Computed values

Calculations on Au2SbSn [#194] with r²SCAN yield a D_calc of 11.34 g cm⁻³, an energy above the lowest-energy combination of other phases of 29 meV atom⁻¹, an E_coh of 3.22 eV/atom and a DOS at the Fermi level of 0.38 per eV per atom.

Calculations on O4SiZn2 [#74] with r²SCAN yield a D_calc of 4.41 g cm⁻³, an energy above the lowest-energy combination of other phases of 64 meV atom⁻¹ and an E_coh of 4.91 eV/atom. In the lab, O4SiZn2 (willemite, R-3) shows a density of 4 g/cm³.

With r²SCAN+rVV10, we obtain for a-Sb23Ge21Te56 (remark: a learned potential made the glass) a material density of 5.736 g cm⁻³, a Young's modulus of 23.714 GPa, an average CN of 2.810, an average bond length of 2.825 Å and a formation energy relative to the pure elements of 0.030 eV/atom.

Calculations on GeW7 [#229] with r²SCAN yield a D_calc of 17.97 g cm⁻³, an energy above the lowest-energy combination of other phases of 244 meV atom⁻¹, an E_coh of 7.21 eV/atom and a DOS at the Fermi level of 0.64 per eV per atom.

With r²SCAN, we obtain for Cu4Lu3Sn4 [#71] a D_calc of 9.59 g cm⁻³, an energy above the lowest-energy combination of other phases of 36 meV atom⁻¹, an E_coh of 4.25 eV/atom and a DOS at the Fermi level of 0.20 per eV per atom.

With r²SCAN, we obtain for NiIrO4 [P2/c] a D_calc of 8.76 g cm⁻³, an E_coh of 4.77 eV/atom and a DOS at the Fermi level of 0.22 per eV per atom.

Calculations on Al2FeOV4 [#164] with PBEsol yield a D_calc of 5.737 g cm⁻³, a mean nearest-neighbour (NN) spacing of 2.357 Å, a lattice parameter a of 2.691 Å, a lattice parameter c of 15.21 Å and an average V-site bond length (3 nearest neighbors) of 2.257 Å.

With r²SCAN+rVV10, we obtain for a-Ge40Sb8Te52 (remark: a learned potential made the glass) a material density of 5.610 g cm⁻³, a Young's modulus of 28.210 GPa, an average CN of 2.913, an average bond length of 2.746 Å and a formation energy relative to the pure elements of 0.054 eV/atom.

Calculations on CsCuTeS7 [P21] with r²SCAN+rVV10 yield a D_calc of 3.21 g cm⁻³, an energy above the lowest-energy combination of other phases of 84 meV atom⁻¹ and an E_coh of 3.14 eV/atom.

With r²SCAN, we obtain for FNW [#14] a D_calc of 9.51 g cm⁻³, an energy above the lowest-energy combination of other phases of -13 meV atom⁻¹ and an E_coh of 6.00 eV/atom.

Calculations on half-Heusler CoNbSb with r²SCAN yield a D_calc of 8.64 g cm⁻³, an energy above the lowest-energy combination of other phases of 160 meV atom⁻¹, an E_coh of 4.74 eV/atom and a DOS at the Fermi level of 1.13 per eV per atom. When it is measured, the density is 8.866 g/cm³ (half-Heusler, polycrystal, from lattice constant, hot pressed at 1100 C, X-ray density).

Calculations on In4NiPd2 [#166] with r²SCAN yield a D_calc of 8.576 g cm⁻³, a mean nearest-neighbour (NN) spacing of 2.656 Å, a lattice parameter a of 4.149 Å, a lattice parameter c of 28.48 Å and a mean first-shell distance at the In site of 2.807 Å.

With r²SCAN+rVV10, we obtain for Cd28Li3Se32V [#146] a D_calc of 5.37 g cm⁻³, an energy above the lowest-energy combination of other phases of 30 meV atom⁻¹ and an E_coh of 2.83 eV/atom.

With r²SCAN, we obtain for CsLuSeTe [#160] a D_calc of 6.166 g cm⁻³, a mean nearest-neighbour (NN) spacing of 3.100 Å, a lattice parameter a of 4.304 Å, a lattice parameter c of 25.91 Å and an average Lu-site bond length (6 nearest neighbors) of 2.953 Å.

Calculations on amorphous Hf71Al22Ti7 oxide with r²SCAN+rVV10 (remark: a learned potential made the glass) yield a material density of 7.96 g cm⁻³.

With r²SCAN+rVV10, we obtain for ordered Hg0.25Zn0.75O [#119] a D_calc of 6.90 g cm⁻³, an energy above the lowest-energy combination of other phases of 77 meV atom⁻¹ and an E_coh of 3.41 eV/atom.

With r²SCAN, we obtain for ScW4N6 [P-31m] a D_calc of 12.25 g cm⁻³, an energy above the lowest-energy combination of other phases of 13 meV atom⁻¹, an E_coh of 6.69 eV/atom and a DOS at the Fermi level of 0.01 per eV per atom.

With r²SCAN, we obtain for ScHf [Pmma] a D_calc of 8.01 g cm⁻³, an E_coh of 5.15 eV/atom and a DOS at the Fermi level of 1.281 per eV per atom.

With r²SCAN, we obtain for Cu3Au-type CrPt3 a D_calc of 17.85 g cm⁻³, an E_coh of 5.47 eV/atom and a DOS at the Fermi level of 1.25 per eV per atom.

Calculations on In3Ir [#136] with r²SCAN+rVV10 yield a D_calc of 10.05 g cm⁻³, an energy above the lowest-energy combination of other phases of 17 meV atom⁻¹, an E_coh of 4.13 eV/atom and a DOS at the Fermi level of 0.18 per eV per atom.

With r²SCAN, we obtain for N4NiTh4 [#129] a D_calc of 11.56 g cm⁻³, an energy above the lowest-energy combination of other phases of 27 meV atom⁻¹, an E_coh of 6.82 eV/atom and a DOS at the Fermi level of 0.47 per eV per atom.

Calculations on AtC2Cs2F3KO6Pb2Tl [#187] with r²SCAN yield a D_calc of 5.58 g cm⁻³.

With r²SCAN, we obtain for CsSc4Se6 [#10] a D_calc of 4.22 g cm⁻³, an energy above the lowest-energy combination of other phases of 21 meV atom⁻¹, an E_coh of 4.82 eV/atom and a DOS at the Fermi level of 0.31 per eV per atom.

With r²SCAN, we obtain for RuZr2 [#139] a D_calc of 8.230 g cm⁻³, a mean nearest-neighbour (NN) spacing of 2.826 Å, a lattice parameter a of 3.289 Å, a lattice parameter c of 10.57 Å and an average Zr-site bond length (14 nearest neighbors) of 3.130 Å.